Simulation summary

At the DFT (r2SCAN) level, Sc5Ir [C2/m] shows a volume of 22.2 Å³ per atom.
At the hybrid DFT (HSE06) level, Ba2Al3GaTe8 [P-42m] shows a formation energy of -1.05 eV per atom.